Li3P(0001) with a ZrSi2(021) overlayer by r2SCAN+rVV10 with HSE06 band edges (remark: this method failed a lab check: a barrier's change between two metals on one substrate) -> electron barrier 0.332 eV, hole barrier 0.953 eV
Lu2WO6(001) with a VRh3(110) overlayer by r2SCAN+rVV10 with HSE06 band edges (remark: this method failed a lab check: a barrier's change between two metals on one substrate) -> electron barrier 0.956 eV, hole barrier 3.79 eV
Nb(110) on Sc2O3(110) (bixbyite structure) by r2SCAN+rVV10 with HSE06 band edges -> electron barrier 1.53 eV
LaC2 on Ge(001) by r2SCAN with HSE06 band edges (remark: this method failed its lab check) -> electron barrier 0.37 eV, hole barrier 0.28 eV
Mo(110) on BaWO4(001) (scheelite structure) by r2SCAN+rVV10 with HSE06 band edges -> electron barrier 1.70 eV
Si(111)/Ta5Si3 interface, with P segregation by r2SCAN with HSE06 band edges (remark: this method failed its lab check) -> electron barrier 0.36 eV, hole barrier 0.76 eV
ZnGeN2(100) with a WSi2(101) overlayer by r2SCAN+rVV10 with HSE06 band edges (remark: this method failed a lab check: a barrier's change between two metals on one substrate) -> electron barrier 1.23 eV, hole barrier 2.04 eV
P-6m2 WN(10-10) on I-4 ZnAl2Te4(100) by r2SCAN+rVV10 with HSE06 band edges (remark: this method failed a lab check: a barrier's change between two metals on one substrate) -> electron barrier 0.65 eV, hole barrier 1.54 eV
amorphous Be0.9P0.1O1.15/4H-SiC interface by r2SCAN with hybrid band edges (remark: a learned potential made the glass; this method failed a lab check: barrier for electrons) -> electron barrier 2.728 eV
AuCu on AlN(000-1) by r2SCAN with HSE06 band edges (remark: this method failed its lab check) -> electron barrier 4.18 eV, hole barrier 1.42 eV
PtSn on CdSe(000-1) by r2SCAN with HSE06 band edges (remark: this method failed its lab check) -> electron barrier -0.10 eV, hole barrier 1.51 eV
Ge(001)/WSi2 interface by r2SCAN with HSE06 band edges -> electron barrier 0.671 eV, hole barrier -0.0188 eV